r2SCAN predicts that the vacancy–Li complex (V_{O}–Li_{Be}) in wurtzite BeO (remark: Li_Be–v_O(-3) is lower with its parts further apart) has a transition level ε(−1/−3) measured from the VBM of 8.31 eV. r2SCAN with HSE06 band edges predicts that a Li-for-Ca substitution (Li_{Ca}) in CaAgP [P-62m] (at the chemical potential limit most favorable to the defect) has a ΔH_f (E_F = E_VBM + E_g/2) of 0.20 eV.